Computed values

r2SCAN+rVV10 gives Ag4 Sn1 Te5 (space group I4/m, #87) a D(E_F) of 0.51 per eV per atom.